First-principles data

Compound; Space group; Method; Heat of formation [eV/atom]
trirutile magnesium ditantalate; -; r2SCAN+rVV10; -3.2
AlVO4 (aluminum orthovanadate); Cmcm; BLYP; -2.8